{"compound": "Ag1 In1 Pd1 Rh1", "space_group": "No. 216", "method": "DFT-r2SCAN", "plasma frequency ωp [eV]": 5.27, "vF,rms [×10⁵ m/s]": 9.61, "λ × ρ0 [×10⁻¹⁶ Ω m²]": 17.0}